Computed values

With r²SCAN+rVV10, we obtain for Ge2S3Sb (P21/m) a shear modulus of 16.6 GPa, a tensile modulus of 41.2 GPa, a Poisson's ratio (μ) of 0.24, a mass density of 4.27 g cm⁻³, a bulk modulus B of 22.5 GPa and a universal anisotropy index A^U of 2.7. With r²SCAN+rVV10, we obtain for AgGeS2Se (C2/m) a shear modulus of 12.9 GPa, a tensile modulus of 33.1 GPa, a Poisson's ratio (μ) of 0.29, a mass density of 4.65 g cm⁻³, a bulk modulus B of 21.9 GPa and a universal anisotropy index A^U of 2.5. Calculations on CaHMnN (P21/m) with DFT-r2SCAN yield a shear modulus of 52 GPa and a tensile modulus of 130 GPa. Calculations on Heusler MnPd2Sn with DFT-r2SCAN yield a shear modulus of 35.3 GPa, a tensile modulus of 97.9 GPa, a Poisson's ratio (μ) of 0.38, a mass density of 9.84 g cm⁻³, a bulk modulus B of 141 GPa and a universal anisotropy index A^U of 5.6.